{"compound": "CdZnNb2Se7", "space_group": "C2", "method": "DFT-PBEsol", "volume of the unit cell [Å³]": 583.8, "number of atoms in the cell": 22}
{"compound": "Co2Pd3", "space_group": "I4/mmm", "method": "DFT-r2SCAN", "unit cell volume [Å³]": 135.2, "number of formula units Z": 2, "volume per atom [Å³]": 13.52}